LiMg₂AuF₈ (P1) by DFT (r2SCAN) => unit-cell volume (Z = 1) 147.7 Å³, volume per atom 12.31 Å³